Computed values

Crystal & Space group & System & Method & Remark & DD-RSH-CAM donor ionization energy [eV] & DD-RSH-CAM depth of the defect's deepest level from the nearer band edge [eV] \\
\hline
tetragonal Al$_2$SbAs & P-4m2, No. 115 & interstitial Se (Se$_\text{i}$) & the study of a defect in DD-RSH-CAM (on r²SCAN+rVV10's structures) & - & 1.38 & 0.04 \\
tetragonal gallium aluminum phosphide (GaAlP$_2$) & P-4m2, No. 115 & interstitial Cu (Cu$_\text{i}$) & a hydrogen-like model (on r²SCAN's band mass) & a hydrogen-like estimate & 0.07 & 0.07 \\